Computed values

Q: What does r2SCAN with HSE06 band edges give for I on Se's site in BiCoSe (P213) (in the growth that favours it most)?
A: The defect formation energy at the valence band maximum (q = +1) is 1.19 eV and the defect formation energy at the valence band maximum (q = 0) is 1.97 eV.

Task: estimate the r2SCAN with HSE06 band edges result for a boron-on-silicon substitution (B_Si) in Ag10Si4O13 (No. 2) (2i, frac. coords. 0.22 0.58 0.75, atomic μ fixed by the host's decomposition phases) (remark: further charges may be stable).
Answer: defect formation energy at the valence band maximum (q = +1) 1.44 eV, defect formation energy at the valence band maximum (q = 0) 0.62 eV and defect formation energy at the valence band maximum (q = -1) 1.39 eV

Task: estimate the r2SCAN with HSE06 band edges result for the hydrogen interstitial (H_i) in low clinoenstatite magnesium metasilicate (in the growth environment that most promotes this defect).
Answer: defect formation energy at the valence band maximum (q = +1) -2.16 eV and defect formation energy at the valence band maximum (q = -1) 7.06 eV

Task: estimate the r2SCAN+rVV10 with HSE06 band edges result for a magnesium-on-antimony substitution (Mg_Sb) in antimony trisulfide (No. 12) (Wyckoff 4i, x = 0.13, y = 0, z = 0.49, growth conditions giving the defect its lowest formation energy).
Answer: defect formation energy at the valence band maximum (q = +1) 1.25 eV and defect formation energy at the valence band maximum (q = -1) 1.48 eV